Simulation summary

With RPA+ on r2SCAN's orbitals, we obtain for migration of the Ag interstitial in ZnS (zinc-blende, +1 charge state) (remark: this method missed its lab check) a 3D migration barrier of 0.33 eV.
With RPA+ on r2SCAN's orbitals, we obtain for migration of the Cu interstitial in MgO (rock-salt, +1 charge state) (remark: this method missed its lab check) a 3D migration barrier of 0.28 eV.
With r²SCAN, we obtain for migration of the O interstitial in YF₃ in Pnma, No. 62 (orthorhombic, -2 charge state) an E_m in the (1 0 0) plane of 0.98 eV and an upper bound to the energy barrier for migration in three dimensions of 1.31 eV.
Calculations on migration of the Co interstitial in SiC (3C, neutral, unpaired electrons: 1) with CCSD(T) embedded in RPA+ (remark: It changes RPA+ by unusually much, and no larger region or basis confirmed that; The program warned of embedding_open_shell_cut; this method missed its lab check) yield a 3D migration barrier of 2.91 eV.
Calculations on migration of the He interstitial in InP (zinc-blende, neutral) with HSE yield a 3D migration barrier of 0.52 eV.
Calculations on migration of the Ge interstitial in ordered In₀.₅Ga₀.₅As (ordered zinc-blende, +2 charge state) with RPA+ on r2SCAN's orbitals yield an E_m in the (0 0 1) plane of 0.98 eV.
With r2SCAN+rVV10 on a learned potential's paths, we obtain for S diffusion via vacancies in Ba₄SnS₅ in I4, No. 79 (ion charge: -2, path: the easiest) an E_m of 1.04 eV.
With r²SCAN, we obtain for Hf-vacancy-assisted migration of Hf-site Sc in HfO₂ in P2₁/c, No. 14 (monoclinic, -5 charge state) (remark: The guest and the vacancy have formal charges of one sign, so they may repel, and be kept together only by the definition) an energy barrier for migration along [0 0 1] of 2.37 eV, a peak energy of the highest guest-atom jump of 2.36 eV, an upper limit of the migration energy within the (1 0 0) plane of 2.86 eV and an upper bound to the energy barrier for migration in three dimensions of 3.75 eV.
Calculations on migration of the Co interstitial in Sc₂O₃ in Ia3̄, No. 206 (bixbyite, +1 charge state, unpaired electrons: 2) with r²SCAN yield a 3D migration barrier of 1.47 eV.
With r²SCAN, we obtain for migration of the Pd interstitial in GaAs (zinc-blende, neutral) a 3D migration barrier of 0.11 eV.
Calculations on migration of the H interstitial in SnO₂ (rutile, +1 charge state) with RPA+ on HSE06's orbitals (remark: this method missed its lab check) yield a migration energy barrier in the [0 0 1] direction of 0.84 eV.
With HSE06 on a learned potential's paths, we obtain for O diffusion via vacancies in ordered Hf₀.₅Ti₀.₅O₂ in P1̄, No. 2 (ion charge: -2, path: the easiest) an E_m of 0.56 eV.